Calculated properties

## Li$_{6}$Y(BO$_{3}$)$_{3}$ (space group No. 14)
DFT-r2SCAN results
bulk modulus K: 84 GPa

## Mg$_{10}$Ag$_{3}$Ga$_{3}$ (space group No. 189)
DFT-r2SCAN results
bulk modulus K: 52 GPa